First-principles data

When F on Se's site in AgCuCdSnSe4 (I-4) is calculated with hybrid DFT (HSE06), the donor level (0/+) above E_v is 0.61 eV and the donor level (0/+) below E_c is 0.00 eV.